{"compound": "monoclinic Mg8NiGa2", "space_group": "C2/m", "method": "r2SCAN", "energy above the convex hull [meV/atom]": 58, "cohesive energy [eV atom⁻¹]": 2.27, "total density of states (TDOS) at EF [per eV per atom]": 0.32, "unrenormalized Sommerfeld coefficient γ0 [mJ/(mol K²)]": 8.4, "ρ_calc [g/cm^3]": 3.07}
{"compound": "rhombohedral AgNiF6", "space_group": "R-3", "method": "r²SCAN+U", "vibrational entropy S_vib at T = 50 K [J/(mol K)]": 13.6, "vibrational entropy S_vib at T = 100 K [J/(mol K)]": 51.2, "vibrational entropy S_vib at T = 200 K [J/(mol K)]": 128.8, "vibrational entropy S_vib at T = 298 K [J/(mol K)]": 190.4, "vibrational entropy S_vib at T = 600 K [J/(mol K)]": 317.6, "vibrational entropy S_vib at T = 1000 K [J/(mol K)]": 416.8}
{"compound": "tetragonal ScRhPt2", "space_group": "P4/mmm", "system": "[100] axis strained uniaxially by -2%", "method": "PBEsol+DMFT", "γ [mJ/(mol K²)]": 8.024}
{"compound": "cubic La2ZnSi", "space_group": "Fm-3m", "method": "r2SCAN", "energy above the convex hull [meV/atom]": 112, "cohesive energy [eV atom⁻¹]": 3.99, "total density of states (TDOS) at EF [per eV per atom]": 0.56, "unrenormalized Sommerfeld coefficient γ0 [mJ/(mol K²)]": 5.28, "ρ_calc [g/cm^3]": 5.97}
{"compound": "Ca2PdAu", "space_group": "Fm-3m", "method": "r2SCAN", "lowest ω_opt(Γ) (< 0 if imaginary) [1/cm]": 54.83, "mean linear expansion coefficient α at 300 K [10⁻⁶/K]": 20.09, "Grüneisen parameter at 300 K": 1.941, "heat capacity at 300 K under constant pressure [J/(mol K)]": 101.36, "S_298.15 [J/(mol K)]": 181.60}
{"compound": "tetragonal ZrTiAg4", "space_group": "P4/mmm", "method": "r2SCAN", "energy above the convex hull [meV/atom]": 69, "cohesive energy [eV atom⁻¹]": 3.63, "total density of states (TDOS) at EF [per eV per atom]": 0.33, "unrenormalized Sommerfeld coefficient γ0 [mJ/(mol K²)]": 4.74, "ρ_calc [g/cm^3]": 8.78}
{"compound": "hexagonal MoReSi", "space_group": "P-62m", "method": "PBEsol+DMFT", "γ [mJ/(mol K²)]": 4.347}
{"compound": "3R-Nb2CS2", "method": "r²SCAN+rVV10", "energy above the convex hull [meV/atom]": 37, "cohesive energy [eV atom⁻¹]": 6.53, "total density of states (TDOS) at EF [per eV per atom]": 0.31, "unrenormalized Sommerfeld coefficient γ0 [mJ/(mol K²)]": 3.70, "ρ_calc [g/cm^3]": 5.43}